DFT results

PET-MAD-S 1.6 (machine-learned potential) gives La4Pt4MgCd in C2/m a unit cell volume of 479.8 Å³ and a number of formula units Z of 2.